Simulation summary

non-crystalline Ge<sub>50</sub>As<sub>17</sub>Se<sub>24</sub>S<sub>9</sub> (at.%) | r2SCAN+rVV10 (remark: a learned potential made the glass) | vibrational entropy at 300 K: 4.47 k_B per atom | ZPE: 29.7 meV/atom
a-Ni<sub>63</sub>W<sub>20</sub>B<sub>17</sub> (at.%) | r²SCAN (remark: a learned potential made the glass) | vibrational entropy at 300 K: 3.34 k_B per atom | ZPE: 44.8 meV/atom
amorphous Sb36Ge24Te26S14 | r2SCAN+rVV10 (remark: a learned potential made the glass) | vibrational entropy at 300 K: 5.27 k_B per atom | ZPE: 23.5 meV/atom
a-Co<sub>62</sub>Si<sub>12</sub>B<sub>26</sub> (at.%) | r²SCAN (remark: a learned potential made the glass) | vibrational entropy at 300 K: 2.68 k_B per atom | ZPE: 56.0 meV/atom
amorphous As18Ge16P7Se59 | r2SCAN+rVV10 (remark: a learned potential made the glass) | vibrational entropy at 300 K: 4.75 k_B per atom | ZPE: 29.4 meV/atom
non-crystalline (SiO<sub>2</sub>)<sub>0.632</sub>(GeO<sub>2</sub>)<sub>0.218</sub>(Nb<sub>2</sub>O<sub>5</sub>)<sub>0.086</sub>(Ga<sub>2</sub>O<sub>3</sub>)<sub>0.063</sub> | r2SCAN+rVV10 (remark: a learned potential made the glass) | vibrational entropy at 300 K: 2.02 k_B per atom | ZPE: 91.3 meV/atom
amorphous As14Ge11Se48Te27 | r2SCAN+rVV10 (remark: a learned potential made the glass) | vibrational entropy at 300 K: 5.35 k_B per atom | ZPE: 24.0 meV/atom
non-crystalline (La<sub>2</sub>O<sub>3</sub>)<sub>0.361</sub>(HfO<sub>2</sub>)<sub>0.313</sub>(ZrO<sub>2</sub>)<sub>0.231</sub>(SiO<sub>2</sub>)<sub>0.095</sub> | r2SCAN+rVV10 (remark: a learned potential made the glass) | vibrational entropy at 300 K: 2.74 k_B per atom | ZPE: 60.8 meV/atom